According to LDA, Ca$_{3}$Ga [P4/mmm, tetragonal] has a bulk modulus K of 28 GPa.

At the r²SCAN level, Ba$_{2}$Ir$_{5}$B$_{4}$ [Fmmm, orthorhombic] shows a R(450 nm) of 41 %, a R(550 nm) of 47 %, a R(633 nm) of 51 % and a R(650 nm) of 51 %.

According to PBEsol+DMFT, LuCoGaO$_{4}$ [Cm, monoclinic] has a largest long-lived d-shell local moment in the paramagnetic state of 2.865 Bohr magnetons and a maximum instantaneous local moment of a d shell of 2.890 Bohr magnetons.

At the r²SCAN level, SrLaAgSe3 [Pnma] shows a r2SCAN band gap without spin-orbit coupling of 1.78 eV.

At the r²SCAN level, a (10$\bar{1}$1)-oriented surface of YPd$_{2}$Al [P6$_{3}$/mmc, hexagonal] (terminated by a half layer of Al over Y) shows a work function φ of 3.28 eV.

According to r²SCAN, Rb$_{3}$(B$_{12}$H$_{12}$)I [R$\bar{3}$m, rhombohedral] has a wavenumber of the highest-lying longitudinal polar phonon of 2587 cm-1.

According to HSE06, AlSe [R3m, rhombohedral] has a net spin moment of 0.00 Bohr magnetons per atom.

According to PBEsol, Tm$_{3}$Ru$_{2}$Ge$_{3}$ [Cmcm, orthorhombic] has a shear modulus of elasticity of 63 GPa and a tensile modulus of 162 GPa.

At the r²SCAN level, Ba$_{3}$SrO$_{3}$ [P4/nmm, tetragonal] shows a theoretical density of 4.70 g cm⁻³, an E$_{hull}$ (compound itself excluded from the hull) of 41 meV atom⁻¹, an E$_{coh}$ per atom of 4.74 eV per atom and a total DOS at the Fermi energy of 0.18 per eV per atom.

According to r²SCAN, La$_{2}$Ru$_{3}$ [Fdd2, orthorhombic] has a ratio of absorption cross-section to particle volume for a small sphere suspended in water at wavelengths of 400 to 700 nm of 9.9 μm²/μm³ and a ratio of absorption cross-section to particle volume for a small sphere suspended in water at wavelengths of 700 to 1350 nm of 3.3 μm²/μm³.

According to HSE06, a carbon-on-nitrogen substitution in Tb$_{3}$ONSe$_{2}$ [C2/m, monoclinic] (remark: 4f levels left out) has a (2+/3+) charge transition level above the VBM of 0.53 eV, a (2+/3+) charge transition level below the CBM of 2.41 eV, a (+/2+) charge transition level above the VBM of 0.56 eV, a (+/2+) charge transition level below the CBM of 2.38 eV, a (0/+) charge transition level above the VBM of 0.86 eV and a (0/+) charge transition level below the CBM of 2.07 eV.

At the r²SCAN level, Ba$_{5}$Ge$_{2}$As [I4/mcm, tetragonal] shows an absolute value of the nuclear quadrupole coupling constant of arsenic of 32.5 MHz and a highest NQR transition frequency for As of 16.3 MHz.

At the r2SCAN+D3(BJ)-ATM level, a phosphorus-on-tellurium substitution in Hf$_{3}$S$_{3}$Se$_{2}$Te [P3m1, trigonal] (sublattice concentration 1/4) shows a substitution energy E$_{sub}$ of 0.93 eV.

At the r²SCAN level, a (100)-oriented surface of CuAu$_{3}$ [Pm$\bar{3}$m, cubic] (terminated by CuAu over 2 Au) shows a work function φ of 4.88 eV.

At the r²SCAN level, Sr2Pd4GaSi3 [P-4m2] shows a plasma frequency ω$_{p}$ of 4.73 eV, a √⟨v_F²⟩ of 5.66 ×10⁵ m/s, a product of electrical resistivity ρ and carrier mean free path λ of 12.9 ×10⁻¹⁶ Ω m², a smallest intraband plasma frequency of 3.60 eV, a highest plasma frequency ω$_{p}$ in any direction of 5.21 eV and a best-axis ρλ of 10.3 ×10⁻¹⁶ Ω m².

According to OFR2, Lu$_{2}$AuO$_{2}$ [I4/mmm, tetragonal] has a formation energy per atom of -2.66 eV per atom.

According to r²SCAN, ordered MgSn$_{0.5}$Si$_{0.5}$N$_{2}$ [I$\bar{4}$2m, tetragonal] (+0.5% [001] uniaxial strain) has a calculated E$_{gap}$ of 1.82 eV.

According to r²SCAN, Ti$_{5}$Te$_{8}$ [C2/m, monoclinic] has a max. atomic moment of 0.70 Bohr magnetons, a magnetisation μ$_{0M}$ of 0.00 T, a spin polarization ratio at the Fermi energy (absolute value) of 0.00 % and an energetic preference for ferromagnetism over the lowest-lying alternative ordering of -6 meV per magnetic atom.

At the Stillinger-Weber (force field) level, ordered HgS$_{0.2}$Se$_{0.2}$Te$_{0.6}$ [R3m, rhombohedral] shows a V/N of 30.6 Å³/atom.

According to DD-r2SCANH with spin-orbit coupling, ordered Hf$_{0.25}$Zr$_{0.75}$O$_{2}$ [I$\bar{4}$2m, tetragonal] has an energy by which the lowest direct gap exceeds the band gap with the DD-r2SCANH functional of 0.04 eV.

According to r2SCAN+rVV10, Ca$_{4}$LaY$_{3}$Se$_{8}$ [R$\bar{3}$m, rhombohedral] has a d$_{NN}$(Ca–Se) of 2.87 Å, a d$_{NN}$(Y–Se) of 2.91 Å and a d$_{NN}$(La–Se) of 2.99 Å.

According to r²SCAN, NbCrPt$_{5}$ [P6/mmm, hexagonal] has a max. atomic moment of 2.94 Bohr magnetons, a magnetisation μ$_{0M}$ of 0.00 T, a spin polarization ratio at the Fermi energy (absolute value) of 0.00 % and an energetic preference for ferromagnetism over the lowest-lying alternative ordering of -90 meV per magnetic atom.

At the HSE06 with spin–orbit coupling level, electrons in Ba$_{2}$SrSnS$_{4}$ [Imma, orthorhombic] shows a peak thermoelectric power factor per relaxation time at 300 K for a thermopower magnitude of 100 μV/K or more of 4.0 ×10¹⁰ W/(m K² s).

According to r2SCAN+U+rVV10, Tl$_{2}$CuCrBr$_{6}$ [Fm$\bar{3}$m, cubic] has an electron density-of-states effective mass of 0.91 mₑ, a N$_{c}$ at 300 K of 2.2e+19 cm⁻³, an energy offset of the next same-spin conduction band of 0.52 eV, an effective mass (holes) of 0.69 mₑ, a density-of-states mass m$_{d}$* for holes of 3.2 mₑ and a valence-band effective DOS at 300 K of 1.4e+20 cm⁻³.

At the r²SCAN level, LiSr$_{2}$BiO [P4/mmm, tetragonal] shows a m* of holes parallel to the (001) plane of 0.59 mₑ and an effective hole mass along the crystallographic c axis of 0.057 mₑ.

At the r2SCAN+rVV10 level, a-Al$_{12}$Ti$_{4.6}$Te$_{18.7}$O$_{64.7}$ (remark: a learned potential made the glass) shows an amorphous limit of thermal conductivity (Cahill–Pohl) at 300 K of 0.77 W/m-K, a Cahill minimum lattice thermal conductivity κ$_{min}$ at high temperature of 0.83 W/m-K, a compressional wave velocity of 4.05 km/s and a v$_{T}$ of 2.34 km/s.

At the HSE06 level, Sr$_{2}$LaAlO$_{5}$ [P2$_{1}$/c, monoclinic] shows a net spin moment of 0.00 Bohr magnetons per atom.

At the r2SCAN+rVV10 level, KSn(C$_{2}$O$_{4}$)F [P2$_{1}$/c, monoclinic] shows a K 3p orbital occupancy per atom of 6.0, a centroid of the occupied K 3p PDOS (E$_{VBM}$ = 0) of -11.82 eV, a Sn 5s orbital occupancy per atom of 1.7, a centroid of the occupied Sn 5s PDOS (E$_{VBM}$ = 0) of -3.52 eV, a Sn 5p orbital occupancy per atom of 1.1 and a centroid of the occupied Sn 5p PDOS (E$_{VBM}$ = 0) of -3.39 eV.

According to r²SCAN, Mg3Sc2TaN6 [C2/m] has a V/N of 10.8 Å³/atom.

According to HSE06, an arsenic antisite on the aluminum site in Sr$_{3}$Al$_{2}$As$_{4}$ [C2/c, monoclinic] (remark: further charges may be stable) has a (+/2+) charge transition level above the VBM of 0.22 eV, a (+/2+) charge transition level below the CBM of 1.55 eV, a (0/+) charge transition level above the VBM of 0.40 eV, a (0/+) charge transition level below the CBM of 1.38 eV, a (2−/0) charge transition level above the VBM of 1.33 eV and a (2−/0) charge transition level below the CBM of 0.45 eV.

According to vdW-DF3-opt2, ScAuAl [P$\bar{6}$2c, hexagonal] has an electronic DOS in a window of about ±0.4 eV centered on the Fermi energy of 0.458 states/eV per atom.

At the r²SCAN level, Ni$_{2}$Pt$_{5}$Ge [Pbam, orthorhombic] shows a D(E$_{F}$) of 0.42 per eV per atom.